Calculated properties

Compound & Space group & Method & Intraband plasma frequency [eV] & Fermi-surface rms average of v_F [×10⁵ m/s] & Interconnect figure of merit ρλ [×10⁻¹⁶ Ω m²] & ω_p,min [eV] & ħω_p (max) [eV] & ρλ product along the best axis [×10⁻¹⁶ Ω m²] \\
\hline
Ca3LaTe4 & I4/mmm & r²SCAN+rVV10 & 2.96 & 6.17 & 35.0 & 2.67 & 3.09 & 32.2 \\
Cu3Au2Zn2 & C2/m & r²SCAN & 7.39 & 10.5 & 9.91 & 7.06 & 7.71 & 9.54 \\
Ti6FeGa2 & P-62m & r²SCAN & 3.12 & 2.51 & 13.9 & 2.06 & 4.55 & 7.60 \\
PaCu4Al2 & I4/mmm & r²SCAN & 3.07 & 3.34 & 19.1 & 2.28 & 3.40 & 16.2 \\